First-principles data

According to PET-MAD-S 1.6 (machine-learned potential), hexagonal SrAgAu4 [P-6m2] has a unit cell volume (6 atoms) of 128.8 Å³ and a volume per atom of 21.47 Å³. According to r2SCAN+rVV10, trigonal Cd5Te4Se [P3m1] has a unit-cell volume of 666.8 Å³ and a number of formula units Z of 2. According to optB86b-vdW, monoclinic Ca4MgN [C2/m] has a volume of the unit cell (12 atoms) of 347.9 Å³ and a volume per atom of 28.99 Å³. According to GGA-PBEsol, InAl5P4As2 [P3m1] has a unit cell volume of 264.0 Å³ and a number of formula units Z of 1.